First-principles data

Compound  Space group  Theory  Result
intermetallic CaAu2GaAl  P4/nmm  r²SCAN  resistivity–mean free path product along the worst axis 35.2 ×10⁻¹⁶ Ω m²
intermetallic CaMg9Zn2  I4_1/amd  r²SCAN  resistivity–mean free path product along the worst axis 27.4 ×10⁻¹⁶ Ω m²
HfPdGa2  P4/mmm  r²SCAN  resistivity–mean free path product along the worst axis 12.2 ×10⁻¹⁶ Ω m²
Cu4CrSe4 (copper chromium selenide)  I-42m  r²SCAN  resistivity–mean free path product along the worst axis 56.6 ×10⁻¹⁶ Ω m²; transport spin polarization Pt 100 %
BaRh3Si2 (barium rhodium silicide)  Imma  r²SCAN  resistivity–mean free path product along the worst axis 44.6 ×10⁻¹⁶ Ω m²
Mg2CuZn3  R-3m  r²SCAN  resistivity–mean free path product along the worst axis 13.2 ×10⁻¹⁶ Ω m²
Ba2GaBiAs (barium gallium bismuth arsenide)  P2_1/m  r2SCAN+rVV10  resistivity–mean free path product along the worst axis 337 ×10⁻¹⁶ Ω m²
Ni2Ga2Ge (nickel gallium germanide)  P-3m1  r²SCAN  resistivity–mean free path product along the worst axis 21.8 ×10⁻¹⁶ Ω m²